orthorhombic Al6GaAg2 in Immm, No. 71
functional: r2SCAN meta-GGA
V/N: 17 Å^3/atom

tetragonal MgPbCs2Te4 in I-42m, No. 121
functional: r²SCAN+rVV10
V/N: 39 Å^3/atom

TiNb6Pt in Amm2
functional: r2SCAN meta-GGA
electric field gradient (EFG) V_zz at titanium nuclei: -0.31 ×10²¹ V/m²
quadrupole asymmetry parameter for titanium: 0.95
magnitude of the Ti quadrupole coupling constant: 1.86 MHz
frequency of the uppermost Ti NQR line: 0.360 MHz

cubic Sn12Pd4Ca in Im-3, No. 204
functional: r2SCAN meta-GGA
electric field gradient (EFG) V_zz at calcium nuclei: 0.00 ×10²¹ V/m²
electric field gradient (EFG) V_zz at palladium nuclei: 1.35 ×10²¹ V/m²
quadrupole asymmetry parameter for palladium: 0.00
magnitude of the Pd quadrupole coupling constant: 21.5 MHz
frequency of the uppermost Pd NQR line: 6.44 MHz
electric field gradient (EFG) V_zz at tin nuclei: -7.93 ×10²¹ V/m²

trigonal Ir12Ca2P7 in P-3, No. 147
functional: r2SCAN meta-GGA
ρλ along the worst axis: 29.4 ×10⁻¹⁶ Ω m²

amorphous Bi40Ta12Te48 oxide
functional: r²SCAN+rVV10
remark: a learned potential made the glass
c_v (harmonic, 500 K): 0.332 kJ/(kg K)
c_v (harmonic, 600 K): 0.340 kJ/(kg K)

cubic AlLa7 in Fm-3m, No. 225
functional: r2SCAN meta-GGA
electric field gradient (EFG) V_zz at aluminum nuclei: 0.00 ×10²¹ V/m²

tetragonal Bi2Pd2HfMg in I-42d, No. 122
functional: r2SCAN meta-GGA
Bi 6p orbital occupancy per atom: 3.9
occupied Bi 6p band centre relative to E_F: -3.58 eV

NbLuSr2O6 double perovskite, electron transport
functional: r²SCAN+SOC
Seebeck coefficient at 900 K and a carrier concentration of 1e+18 cm⁻³: -775 μV K⁻¹
Seebeck coefficient at 900 K and a carrier concentration of 1e+19 cm⁻³: -577 μV K⁻¹
Seebeck coefficient at 900 K and a carrier concentration of 1e+20 cm⁻³: -380 μV K⁻¹
Seebeck coefficient at 900 K and a carrier concentration of 1e+21 cm⁻³: -191 μV K⁻¹

Ta2NbW3 in Cmmm
functional: r2SCAN meta-GGA
incompressibility: 252 GPa

cubic Pd24RhCo7 in Pm-3m, No. 221
functional: r2SCAN meta-GGA
mass density: 11.12 g/cm^3
ΔE vs. competing phases: 29 meV/atom
cohesive energy: 4.27 eV atom⁻¹
density of states at the Fermi level: 0.76 per eV per atom

triclinic NbZrBaSe5 in P1, No. 1
functional: r2SCAN meta-GGA
V/N: 29 Å^3/atom

ScTe4 in P4/mcc
functional: r2SCAN meta-GGA
a-axis plasma energy: 3.6 eV
plasma energy along the c axis: 0.67 eV

NbWFe4 in P63mc, double counting: fixed, bands: r2scan, kelvin: 600
functional: r²SCAN+DMFT at 600 K with a fixed double counting, paramagnetic
PM-state E_gap (DMFT): 0.0 eV
DMFT mass enhancement: 1.42
DMFT electronic specific heat coefficient per formula unit: 23.7 mJ/(mol K²)
maximum persistent local moment μ_loc (one Cartesian component, paramagnetic DMFT): 0.38 Bohr magnetons
largest instantaneous local magnetic moment along one axis from DMFT: 1.82 Bohr magnetons

orthorhombic Pd8Ti2P in Immm, No. 71
functional: r2SCAN meta-GGA
absorption cross section per unit volume of a small sphere in water from 400 to 700 nm: 10 μm²/μm³
absorption cross section per unit volume of a small sphere in water from 700 to 1350 nm: 3.1 μm²/μm³

tetragonal Heusler CoRh2Sb
functional: r2SCAN meta-GGA
V/N: 15 Å^3/atom